{"formula": "Li2MgFeF6", "sg": "P1", "xc": "r2SCAN+U", "energy distance to the opposite-spin VBM [eV]": 1.91}